MoSe [C2/m] was studied in r²SCAN, where its formation energy from the elements equals -0.52 eV per atom. In the lab, Mo6Se6 (phase not stated) shows a formation enthalpy of -478.4 kJ/mol, or -0.4132 eV/atom (298 K, fluorine combustion calorimetry). Within r²SCAN+rVV10, BiSbO₃ [Pnnm] is found to have a vertical distance between the top and bottom atoms of a layer of 4.55 angstrom, a stacking period per layer in the parent crystal of 7.10 angstrom and a distance of closest approach between atoms of different layers of 3.22 angstrom. Within r²SCAN+rVV10, Tl₂PaCl₆ [P2₁/c] is found to have an electron effective mass of 29.00 m₀. Within r²SCAN, IrGa [C2/m] is found to have a crystallographic density D_x of 15.55 g/cm³, an energy relative to competing phases of -8 meV/atom, a cohesive energy per atom of 5.42 eV per atom and a N(E_F) of 0.22 per eV per atom. LaAu₄In₂ [I4/mmm] was studied in r²SCAN, where its resistivity–mean free path product along the worst axis equals 21.3 ×10⁻¹⁶ Ω m². Within r²SCAN+rVV10, MoS₂/SnSe₂ bilayer is found to have an E_bind of 15.1 meV/Å^2, a separation between the two sheets of 3.44 angstrom and an interface dipole barrier of 0.0382 eV. Within r²SCAN+rVV10, La₄Se₃ [R3̄m] is found to have a d ln M/d ln V of 1.65 and an inverse volume compressibility of 53.2 GPa. SrAgInF₆ [P4₂nm] was studied in r²SCAN, where its highest linear electro-optical (Pockels) coefficient equals 0.41 pm/V, its largest product of the cubed refractive index and the Pockels coefficient equals 1.36 pm/V and its maximum n³r/ε with ε along the applied field equals 0.25 pm/V. Within MACE-MPA-0 (machine-learned potential), AlB₃NP₃ [Pm] (remark: without LO-TO splitting) is found to have a highest optical phonon frequency at Γ of 647 cm-1. LiAgTcBr₆ [P3̄1c] was studied in r²SCAN+rVV10 shifted to the HSE06 gap, where its calculated absorption onset energy minus bandgap equals 0.18 eV, its direct optical absorption onset E_onset at 10 μm⁻¹ equals 2.46 eV, its α_dir(589 nm) equals 0.00 per μm and its maximum theoretical PV efficiency for a 0.5-micrometer-thick absorber (direct absorption only) equals 15.4 %. Within r²SCAN, RbKCuF6 [P312] is found to have a F 2p orbital occupancy per atom of 5.6 and a centre of gravity of the occupied F 2p states with respect to the top of the valence band of -1.93 eV. Na₅Sn₂ [R3̄m] was studied in r²SCAN, where its N(E_F) equals 0.25 per eV per atom.